DFT results

Within PBE0, bismuth selenide iodide (space group Pnma) is found to have a cell volume V (12 atoms) of 435.0 Å³ and a volume per atom of 36.25 Å³. Ta4Zr3TiSi4 (space group C2/m) was studied in r²SCAN, where its unit cell volume equals 409.5 Å³, its number of formula units Z equals 2 and its volume per atom equals 17.06 Å³. CuNiAsO4 (space group P-1) was studied in r2SCAN+U, where its unit cell volume (Z = 2) equals 188.4 Å³ and its volume per atom equals 13.46 Å³. Within GGA-PBEsol, Ni3InGa2 (space group P6/mmm) is found to have a cell volume (6 atoms) of 87.78 Å³ and a volume per atom of 14.63 Å³. Within GGA-PBEsol, Hf3TiO8 (space group C2/m) is found to have a unit cell volume of 286.2 Å³, a number of formula units Z of 2 and a volume per atom of 11.92 Å³. Within r²SCAN, Cr2CoB2 (space group Immm) is found to have a unit-cell volume (10 atoms) of 86.05 Å³. Zr6CoAl2 (space group P-62m) was studied in PET-OMat-S (machine-learned potential), where its cell volume (9 atoms) equals 182.2 Å³. Within GGA-PBEsol, Fe4NiAl5 (space group P4/mmm) is found to have a volume of the unit cell (10 atoms) of 115.3 Å³ and a volume per atom of 11.53 Å³. Sc3HfZr2Ni6 (space group C2/m) was studied in r²SCAN, where its volume of the unit cell (Z = 2) equals 381.2 Å³. Within GGA-PBEsol, MgZn2SnSe4 (space group I-42m) is found to have a unit-cell volume (Z = 2) of 425.8 Å³. Within GGA-PBE, CaScGa2 (space group Pmmn) is found to have a unit cell volume (Z = 2) of 183.2 Å³. Within r²SCAN, Ca3Ga3As4 (space group C2/m) is found to have a volume of the unit cell of 1005 Å³, a number of atoms in the cell of 40 and a volume per atom of 25.12 Å³. Within r²SCAN, KTiSb (space group P4/nmm) is found to have a unit cell volume (6 atoms) of 179.3 Å³ and a volume per atom of 29.89 Å³. Mg3Pt4Al (space group I4/mmm) was studied in PET-MAD-S 1.6 (machine-learned potential), where its cell volume (16 atoms) equals 242.8 Å³. Ga5N4P (space group Imm2) was studied in GFN1-xTB (tight binding), where its conventional cell volume equals 294.7 Å³ and its number of atoms in the cell equals 20. Within r2SCAN+rVV10, Sr3Bi2O (space group Cmcm) is found to have a volume of the unit cell (Z = 4) of 732.7 Å³. Within r²SCAN, Na2PdS2 (space group Immm) is found to have a unit-cell volume of 197.0 Å³ and a number of atoms in the cell of 10. Within GGA-PBE, WTiC2 (space group P3m1) is found to have a unit cell volume (Z = 3) of 149.8 Å³. Within rev-vdW-DF2, Ca2YAgSe4 (space group P2/m) is found to have a unit cell volume of 201.2 Å³, a number of atoms in the cell of 8 and a volume per atom of 25.15 Å³. Within r2SCAN+rVV10, CH2O2F2·HF (space group P-1) is found to have a cell volume V (18 atoms) of 173.0 Å³. Within r2SCAN+rVV10, cubic double perovskite strontium aluminum niobate is found to have a cell volume (Z = 4) of 468.8 Å³. Within PET-OMat-S (machine-learned potential), AuCuCoSn (space group P3m1) is found to have a unit cell volume of 69.87 Å³, a number of formula units Z of 1 and a volume per atom of 17.47 Å³. PbTe3 (space group P-421m) was studied in HSE06+D3, where its cell volume V (8 atoms) equals 236.6 Å³. Y2Mo3Ge4 (space group P21/c) was studied in r²SCAN, where its conventional cell volume equals 318.6 Å³, its number of formula units Z equals 2 and its volume per atom equals 17.70 Å³. LuGa3Al2 (space group P-3m1) was studied in MS2, where its unit-cell volume (Z = 1) equals 106.3 Å³. Within GGA-PBEsol, MoSi2-type Ti2Pd (space group I4/mmm) is found to have a conventional cell volume of 93.30 Å³ and a number of formula units Z of 2. Li2ThBi2 (space group P-3m1) was studied in r2SCAN+rVV10, where its unit cell volume (Z = 1) equals 142.2 Å³. TaPt9Al2 (space group P4/mmm) was studied in r²SCAN, where its volume of the conventional unit cell equals 180.6 Å³ and its number of atoms in the cell equals 12. Within r2SCAN+rVV10, BaP3 (space group C2/m) is found to have a unit-cell volume (Z = 4) of 393.4 Å³. Within r²SCAN, Rb2Sr(SeO4)2 (space group R-3m) is found to have a volume of the unit cell (hexagonal axes) of 631.8 Å³ and a number of formula units Z of 3. Within r2SCAN+rVV10, TaVC (space group P3m1) is found to have a cell volume V of 36.84 Å³ and a number of formula units Z of 1. Zr3Zn11 (space group Immm) was studied in r²SCAN, where its unit cell volume (28 atoms) equals 443.2 Å³.